First-principles data

| Formula | Space group | Functional | Result |
|---|---|---|---|
| YFe | P6₃/mmc | vdW-DF3-opt1 | DOS within ~0.2 eV of EF 1.024 states/eV per atom; Fermi velocity averaged over the Fermi surface 2.907 10⁵ m/s |
| CuPtF₆ | P-1 | GW (G₀W₀@r2SCAN) | energy separation between the spin-up and spin-down valence band maxima 0.67 eV; energy separation between the spin-up and spin-down conduction band minima 1.28 eV; Z(VBM) 0.62; Z_CBM 0.62 |